Simulation summary

Crystal, Symmetry, Case, Functional, Remark, Result
Mg5Se4S, No. 71, "N_{Se} defect, 4j site at (0.5, 0, 0.3)", r2SCAN with HSE06 band edges, further charges may be stable, "ZPL energy for electron capture by the 0 charge state 2.52 eV; dFC (electron capture, initial charge state 0) 1.05 eV; mean phonon energy Eph for capture of an electron by the 0 charge state 29 meV; HR factor S, lower limit (e⁻ capture, charge state 0) 36.4; classical electron capture barrier for charge state 0 0.51 eV; luminescence band maximum for radiative capture of an electron by the defect with charge 0 1.47 eV"
wurtzite AlN, P63mc, Ce on Al's site, r2SCAN with HSE06 band edges, -, "E_ZPL (hole capture, initial charge 0) 2.96 eV; reorganisation energy λ for hole capture by a centre of charge 0 0.56 eV; avg. phonon energy (h⁺ capture at q = 0) 85 meV; Huang–Rhys factor S (lower bound, hole capture, q = 0) 6.7; classical barrier height Eb for nonradiative h⁺ capture at q = 0 2.54 eV; peak emission energy Eem for hole capture at charge 0 (if radiative) 2.39 eV"
LaTmO3, Pnma, interstitial Tm, r2SCAN with HSE06 band edges, -, "E_ZPL (hole capture, initial charge +2) 4.63 eV; reorganisation energy λ for hole capture by a centre of charge +2 1.10 eV; peak emission energy Eem for hole capture at charge +2 (if radiative) 3.54 eV; emission linewidth at 300 K for hole capture by the +2 charge state 0.62 eV"
zincblende InP, No. 216, As_{i} defect, r2SCAN+rVV10 with HSE06 band edges, further charges may be stable, "E_ZPL (hole capture, initial charge 0) 0.88 eV; reorganisation energy λ for hole capture by a centre of charge 0 0.63 eV"
BaP8, No. 2, "O_{P} defect, Wyckoff 2i, at 0.1 0.38 0.67 in direct coordinates", r2SCAN with HSE06 band edges, -, "E_ZPL (hole capture, initial charge 0) 0.87 eV; reorganisation energy λ for hole capture by a centre of charge 0 0.75 eV; avg. phonon energy (h⁺ capture at q = 0) 8 meV; Huang–Rhys factor S (lower bound, hole capture, q = 0) 89.5; classical barrier height Eb for nonradiative h⁺ capture at q = 0 0.00 eV"
GeS2, No. 122, H_{i} defect, r2SCAN with HSE06 band edges, -, "E_ZPL (hole capture, initial charge -1) 2.00 eV; reorganisation energy λ for hole capture by a centre of charge -1 0.63 eV; avg. phonon energy (h⁺ capture at q = -1) 39 meV; Huang–Rhys factor S (lower bound, hole capture, q = -1) 16.2; classical barrier height Eb for nonradiative h⁺ capture at q = -1 0.74 eV; peak emission energy Eem for hole capture at charge -1 (if radiative) 1.37 eV"
C5H5AgClN3O3, P21212, "H vacancy, site 4c at 0.26 0.53 0.7", r2SCAN+rVV10 with HSE06 band edges, -, "ZPL energy for electron capture by the 0 charge state 1.91 eV; dFC (electron capture, initial charge state 0) 0.41 eV; mean phonon energy Eph for capture of an electron by the 0 charge state 67 meV; classical electron capture barrier for charge state 0 1.36 eV; luminescence band maximum for radiative capture of an electron by the defect with charge 0 1.50 eV; PL band width W(300 K) for electron capture by the 0 state 0.42 eV"
Cu2GaAlTe4, I-4, "Co on Cu's site, site 2c at 0 0.5 0.25", r2SCAN+rVV10 with HSE06 band edges, -, "ZPL energy for electron capture by the +1 charge state 1.10 eV; dFC (electron capture, initial charge state +1) 0.14 eV; mean phonon energy Eph for capture of an electron by the +1 charge state 20 meV; HR factor S, lower limit (e⁻ capture, charge state +1) 7.1; classical electron capture barrier for charge state +1 1.67 eV; luminescence band maximum for radiative capture of an electron by the defect with charge +1 0.96 eV"